Simulation summary

Task: estimate the r²SCAN + SOC result for ullmannite-type BiIrTe.
Answer: hole-band spin splitting 230 meV and spin splitting of the conduction band 24 meV